First-principles data

At the r2SCAN + spin-orbit coupling level, electrons in MgCuAs (space group P4/nmm) (remark: The undoped crystal's own electrons and holes change the coefficient by 10 μV/K or more up to 10¹⁹ per cm³ at 300 K, up to 10²⁰ at 600 K and up to 10²⁰ at 900 K, and the second set's often at heavier doping and lower temperature too. Those values, of which some even have their sign reversed, hang on the gap, and on giving electrons and holes the same relaxation time. r2SCAN usually makes a gap too narrow. HSE06 gives these bands a gap of 0.16 eV) shows a 900 K Seebeck coefficient when doped to 1e+18 carriers per cubic centimeter of 48 μV K⁻¹, a 900 K Seebeck coefficient when doped to 1e+19 carriers per cubic centimeter of 30 μV K⁻¹, a 900 K Seebeck coefficient when doped to 1e+20 carriers per cubic centimeter of -114 μV K⁻¹ and a 900 K Seebeck coefficient when doped to 1e+21 carriers per cubic centimeter of -104 μV K⁻¹. At the r2SCAN + spin-orbit coupling level, p-type transport in Ba3Hf2O5S2 (space group I4/mmm, #139) shows a 900 K Seebeck coefficient when doped to 1e+18 carriers per cubic centimeter of 790 μV K⁻¹, a 900 K Seebeck coefficient when doped to 1e+19 carriers per cubic centimeter of 592 μV K⁻¹, a 900 K Seebeck coefficient when doped to 1e+20 carriers per cubic centimeter of 393 μV K⁻¹ and a 900 K Seebeck coefficient when doped to 1e+21 carriers per cubic centimeter of 193 μV K⁻¹.